First-principles data

We ran PET-OMAD-S (machine-learned potential) on C₃Si₂Ti (I4̄m2) and found that its lowest optical phonon frequency at Γ (imaginary shown as negative) is 205.4 cm⁻¹, its average linear CTE at 300 K is 2.384 ppm/K, its mean Gruneisen parameter ⟨γ⟩ (300 K) is 0.599, its heat capacity at 300 K under constant pressure is 93.24 J/(mol K) and its standard entropy at 298.15 K is 69.42 J/(mol K). When double perovskite Ba₂NiO₆W is calculated with harmonic phonons (r²SCAN+U, with PBE+U's Born charges), the r²SCAN+U mean phonon frequency ⟨ω⟩ is 313 cm⁻¹, the phonon ω_max (r2SCAN+U) is 814 cm⁻¹, the E_ZPE (r²SCAN+U) is 58.1 meV atom⁻¹ and the vibrational heat capacity Cv at 298 K from r2SCAN+U harmonic phonons is 201 J/(mol K). We ran a learned potential, harmonic, on a structure that the potential relaxed and DFT didn't on GdH₂Ir (P6₃/mmc) (element: H) and found that its ω_upper/ω_lower of the lowest phonon gap (MLIP, 1 if none) is 5.03, its zero-point energy from a machine-learned potential is 129.5 meV atom⁻¹, its vibrational contribution to the entropy at T = 298 K (ML potential) is 95.6 J/(mol K), its centroid of the H partial VDOS from a machine-learned force field (MLFF) is 1294 cm⁻¹ and its MLIP-predicted per-axis RMS thermal displacement of H atoms at 298 K is 0.146 Å. We ran PET-MAD, harmonic (on a structure that the potential relaxed and DFT didn't) on BrCl₂Ga (C2/m) and found that its ω_upper/ω_lower of the lowest phonon gap (MLIP, 1 if none) is 1.15, its zero-point energy from a machine-learned potential is 28.3 meV atom⁻¹, its vibrational contribution to the entropy at T = 298 K (ML potential) is 175.2 J/(mol K) and its harmonic vibrational heat capacity at T = 298 K using a machine-learning force field (MLFF) is 92.8 J/(mol K). When CuMgPd₂ (Fm3̄m) (element: Cu) is calculated with r²SCAN, harmonic, the edge wavenumber ratio ν_high/ν_low for the first gap in the r2SCAN lattice vibration spectrum (1 in the absence of a gap) is 1.12, the zero-point energy (ZPE) calculated with r2SCAN is 31.5 meV atom⁻¹, the r2SCAN phonon entropy Sph(298 K) is 134.8 J/(mol K), the copper phonon band centre ωav (r2SCAN) is 161 cm⁻¹, the average force constant of the Cu atoms from the r2SCAN meta-GGA is 103 N/m and the RMS displacement of Cu along one axis at 0 K (r2SCAN) is 0.0434 Å. When CdZnSe2 (P-4m2) is calculated with PET-OMAD-S (machine-learned potential), the lowest optical phonon frequency at Γ (imaginary shown as negative) is 54.60 cm⁻¹, the average linear CTE at 300 K is 7.243 ppm/K, the mean Gruneisen parameter ⟨γ⟩ (300 K) is 0.768, the heat capacity at 300 K under constant pressure is 96.04 J/(mol K) and the standard entropy at 298.15 K is 158.80 J/(mol K). We ran PET-OMAD, anharmonic (SCPH), at 300 K, on a structure that the potential relaxed and DFT didn't on KSiY (P4/nmm) (temperature: 300) and found that its SCPH atomic volume at 300 K using a machine learning interatomic potential is 33.88 Å³ per atom and its vibrational entropy at 300 K by SCPH in a learned potential is 118.5 J/(mol K). We ran PBEsol, harmonic, at constant volume on Cu₂HfTe₄Tl₂ (P4₂/mcm) (element: Tl) and found that its harmonic lattice specific heat at 298 K computed with the PBEsol functional is 219.6 J/(mol K). When BiMgPd (F4̄3m) is calculated with PET-OMAD-S (machine-learned potential), the lowest optical phonon frequency at Γ (imaginary shown as negative) is 131.8 cm⁻¹, the average linear CTE at 300 K is 17.12 ppm/K, the mean Gruneisen parameter ⟨γ⟩ (300 K) is 2.134, the heat capacity at 300 K under constant pressure is 74.34 J/(mol K) and the standard entropy at 298.15 K is 119.85 J/(mol K). We ran PBEsol, harmonic on RaBaHf2O6 (Fm-3m) and found that its edge ratio ν_high/ν_low of the lowest-frequency vibrational band gap calculated with PBEsol (1 if no gap opens) is 1.14, its PBEsol zero-point energy is 50.5 meV atom⁻¹ and its phonon entropy at 298 K calculated with the PBEsol functional is 267 J/(mol K). When BiClO₂Sr (Cmcm) (temperature: 300) is calculated with PET-MAD, anharmonic (SCPH), at 300 K, on a structure that the potential relaxed and DFT didn't, the SCPH atomic volume at 300 K using a machine learning interatomic potential is 20.44 Å³ per atom and the vibrational entropy at 300 K by SCPH in a learned potential is 153.0 J/(mol K). When zinc blende AlP (F4̄3m) is calculated with GGA-PBEsol, the average linear CTE at 300 K is 2.886 ppm/K, the mean Gruneisen parameter ⟨γ⟩ (300 K) is 0.450, the heat capacity at 300 K under constant pressure is 41.32 J/(mol K) and the standard entropy at 298.15 K is 42.46 J/(mol K). Measurements on it find a linear thermal expansion coefficient of 4.5 10⁻⁶/K (300 K), a heat capacity of 42.2 J/(mol K) (300 K) and a standard entropy of 47.3 J/(mol K) (zincblende, 298.15 K).